First-principles data

KVTeO6 (No. 163) by r2SCAN shifted to the HSE06 gap -> ordinary index no at 589 nm (E ⊥ c) 2.17, refractive index along the c axis at 589 nm 1.95
NaS2 (No. 122) by r2SCAN shifted to the HSE06 gap -> ordinary index no at 589 nm (E ⊥ c) 2.31, refractive index along the c axis at 589 nm 2.04
NaCa2BiCl8 (No. 10) by r2SCAN shifted to the HSE06 gap with spin–orbit coupling -> refractive index (589 nm, 33° from c) 1.89, principal refractive index at 589 nm (32° from a) 1.90, refractive index at 589 nm for light polarized along b 1.93
KRu(SO4)2 (No. 12) by r2SCAN shifted to the HSE06 gap -> principal refractive index at 589 nm (18° from a) 1.71, refractive index (589 nm, 13° from c) 1.77, refractive index at 589 nm for light polarized along b 1.88
MgGeN2 (No. 122) by r2SCAN shifted to the HSE06 gap -> ordinary index no at 589 nm (E ⊥ c) 2.15, refractive index along the c axis at 589 nm 2.20
C18H12F4 (No. 2) by r2SCAN+rVV10 shifted to the HSE06 gap -> refractive index (589 nm, 37° from c) 1.55, principal refractive index at 589 nm (36° from a) 1.91, index of refraction at 48° to the b-axis for a wavelength of 589 nm 4.77
SrGa2I8 (C2/m) by r2SCAN+rVV10 shifted to the HSE06 gap -> refractive index at 589 nm for light polarized along b 2.01, refractive index (589 nm, 4° from c) 2.04, refractive index at 589 nm nearly normal to the bc plane 2.07
Tl3PmSe3 (P21/m) by r2SCAN+rVV10 shifted to the HSE06 gap -> principal refractive index at 589 nm (31° from a) 3.30, refractive index at 589 nm for light polarized along b 3.33, refractive index (589 nm, 40° from c) 3.46